Hg1 Te1 [F-43m] was studied in LDA, where its volume of the unit cell equals 265.5 Å³ and its number of atoms in the cell equals 8.

Within rVV10, Rb2CuVS4 [Fddd] is found to have a unit-cell volume of 1681 Å³, a number of atoms in the cell of 64 and a volume per atom of 26.26 Å³.